Computed values

crystal  symmetry  method  result
Cr4AlN3  P63/mmc  PET-OMat-S (machine-learned potential)  unit cell volume 160.7 Å³; number of formula units Z 2; volume per atom 10.04 Å³
tetragonal LaCo9In2  No. 127  GGA-PBE  cell volume V (Z = 2) 339.6 Å³; volume per atom 14.15 Å³